the orthorhombic Ru₂Si(001)/cubic PbTiO₃(100) interface was studied in r²SCAN+rVV10 with HSE06 band edges (remark: this method failed a lab check: a barrier's change between two metals on one substrate), where its Schottky barrier to the conduction band equals 0.37 eV and its Schottky barrier to the valence band equals 2.33 eV. Within r²SCAN+rVV10 with HSE06 band edges, the tetragonal Pd₄S(001)/HfO₂(010) [Pbca] interface (remark: this method failed a lab check: a barrier's change between two metals on one substrate) is found to have a Schottky barrier to the conduction band of 2.14 eV and a Schottky barrier to the valence band of 3.87 eV. C6H10N18O4 [P21/c] was studied in r²SCAN+rVV10, where its E_hull equals 483 meV/atom, its E_coh equals 4.33 eV per atom and its mass per unit volume equals 1.81 g/cm³. Within r²SCAN, CaNi₂Si [Pmmn] (remark: without LO-TO splitting) is found to have a highest optical phonon frequency at Γ of 415 cm^-1. AuGaSiO₅ [Pmma] was studied in r²SCAN+rVV10, where its mass per unit volume equals 6.31 g/cm³, its energy above the lowest-energy combination of other phases equals 74 meV/atom and its E_coh equals 5.04 eV per atom. Ni₃Cu [Pm3̄m] was studied in r²SCAN, where its average volume per atom equals 10.7 A^3/atom. Within r²SCAN, LaEu2B2N4 [Immm] is found to have a total magnetic moment per atom of 0.00 Bohr magnetons per atom. Within PBEsol, BaPb₃SbSe₂Br [Immm] is found to have a formation energy per atom of -0.74 eV per atom. Within r²SCAN+U, AgMo₃O₆(PO₄)₂ [P2₁/m] is found to have a stiffness matrix element C44 of 16.2 GPa, a stiffness matrix element C55 of 26.8 GPa, a stiffness matrix element C66 of 8.3 GPa, a stiffness matrix element C15 of 0.5 GPa, a stiffness matrix element C25 of -5.6 GPa and a stiffness matrix element C35 of -34.7 GPa. Within r²SCAN, Cr3RhN [Pm-3m] is found to have a one-dimensional rms displacement of Cr atoms at 0 K of 0.043 Å, a one-dimensional rms displacement of Rh atoms at 0 K of 0.037 Å and a one-dimensional rms displacement of N atoms at 0 K of 0.048 Å. Within r²SCAN, a neutral La-site vacancy (V_La) in LaMgCu₂ [P6₃/mmc] (La-rich limit) is found to have a formation energy without structural relaxation of 3.31 eV. Within r²SCAN+U, InV₂O₆ [P1̄] is found to have a stiffness matrix element C44 of 71.8 GPa, a stiffness matrix element C55 of 61.0 GPa, a stiffness matrix element C66 of 86.6 GPa, a stiffness matrix element C14 of -10.1 GPa, a stiffness matrix element C15 of -11.4 GPa and a stiffness matrix element C16 of -7.4 GPa. Ba2Li4Sn2SeS5Te2 [Cm] was studied in PBEsol, where its hole effective mass (harmonic mean over directions) equals 0.795 m0. Within r²SCAN, Mg₂NbO₂F₃ [Pmn2₁] is found to have a formation energy per atom of -3.31 eV per atom. Within r²SCAN, Ti₄RhIr₃ [I4/mmm] is found to have a density of states at the Fermi level with spin-orbit coupling of 0.97 per eV per atom and a cohesive energy Ec including the spin-orbit interaction of 6.28 eV per atom. CuAl3Se5 [P1] (at 600 K) was studied in r²SCAN, where its median mean free path Λ of thermal energy carriers equals 71 nm, its median group velocity vg of the heat carriers equals 2.6 km s⁻¹ and its median τph (heat carriers) equals 24 ps. Within r²SCAN+U, a configurationally random alloy of LaTi₀.₆₂₅Ga₀.₃₇₅O₃ [Pnma] is found to have an average volume per atom of 12.3 A^3/atom. Ti₄C₃P [P6₃/mmc] was studied in r²SCAN, where its Ti–C nearest-neighbor distance equals 2.11 Å and its Ti–P nearest-neighbor distance equals 2.51 Å. Within r²SCAN shifted to the HSE06 gap, NaTlSrF₆ [P3̄1c] is found to have a refractive index for 589 nm light polarised normal to the c axis of 1.49 and a refractive index at 589 nm for light polarized along c of 1.47. Ca6PtAu [Amm2] was studied in r²SCAN, where its stiffness matrix element C44 equals 14.9 GPa, its stiffness matrix element C55 equals 10.5 GPa and its stiffness matrix element C66 equals 19.5 GPa. amorphous Ge22Te55Se23 was studied in r²SCAN+rVV10 (remark: a learned potential made the glass), where its mass density ρm equals 5.116 g/cm³, its Young's modulus of elasticity equals 17.765 GPa, its mean coordination equals 2.503, its mean bond length ⟨d⟩ equals 2.597 Å and its per-atom formation energy equals -0.011 eV per atom. Within r²SCAN with spin–orbit coupling, BaCaZnTe3 [Cmcm] is found to have an intrinsic Seebeck coefficient at 900 K of -294 uV/K. Li₂SiOS₂ [Cmc2₁] was studied in r²SCAN shifted to the HSE06 gap, where its real part of the refractive index for E ∥ a at 589 nm equals 2.04, its n (E ∥ b, λ = 589 nm) equals 1.88 and its refractive index at 589 nm for light polarized along c equals 1.85. Within r²SCAN+rVV10 shifted to the HSE06 gap, K₃LaAc₂S₆ [C2/m] is found to have a 589 nm refractive index for polarization 35° off the c-axis of 2.10, a n (E ∥ b, λ = 589 nm) of 2.22 and a refractive index n at 49° from [100] (λ = 589 nm) of 2.22.